Calculated properties

Formula, Symmetry, Theory, Degree of spin polarization of the current [%]
tetragonal Ag2EuKTe4, "P4mm, tetragonal", r²SCAN+rVV10, -48
monoclinic Li2Se3U, "C2/m, monoclinic", r2SCAN meta-GGA, 100